r²SCAN run on RbBaAgVSe4 in I-4 finished: average volume per atom = 30.1 A^3/atom